Ta₃Te₂Se₄ (Cm); rVV10; unit cell volume 444.3 Å³; number of formula units Z 2